DFT results

C20H20MnN2O8 (space group No. 2); r²SCAN+rVV10; calculated band gap 0.73 eV
TiCrIrZn (space group No. 216), (110) surface, 10.7 Å film; TM; calculated band gap 0.00 eV
ordered CaCuAs0.5Sb0.5 (space group No. 187), (11-20) surface, 4.3 Å film; HSEsol; calculated band gap 1.54 eV
Sr2NbN3 (space group No. 15); DFT (r2SCAN); calculated band gap 2.69 eV
Fe5O4F8 (space group No. 65); hybrid DFT (HSE06); calculated band gap 2.15 eV
Hf2RhAu (space group No. 123); HISS; calculated band gap 0.00 eV
Hf2SiN (space group No. 194); HSE12s; calculated band gap 0.00 eV
NiNbON (space group P4/nmm); DFT (r2SCAN); calculated band gap 0.00 eV
C14H15N3OS (space group P21); hybrid DFT (HSE06); calculated band gap 3.70 eV
Nb3TeSe (space group No. 42); TM; calculated band gap 0.00 eV
TiV2CrN4 (space group No. 74), Imma order with 46% unlike pairs; DFT (PBEsol); calculated band gap 0.00 eV
ScCu4ZnAl2 (space group P4/mmm), on the lattice of TiCu4ZnAl2; DFT (r2SCAN); calculated band gap 0.00 eV
ordered MgSe0.5S0.5 (space group No. 115); hybrid DFT (HSE06); calculated band gap 3.84 eV
Y2ScTe4 (space group No. 12); hybrid DFT (HSE06); calculated band gap 0.14 eV
Ca5SnTe6 (space group No. 12); r²SCAN+rVV10; calculated band gap 1.92 eV
SrScAg2Ga2 (space group No. 164), +2.25% uniaxial strain along [0001], other dimensions held; DFT (PBEsol); calculated band gap 0.00 eV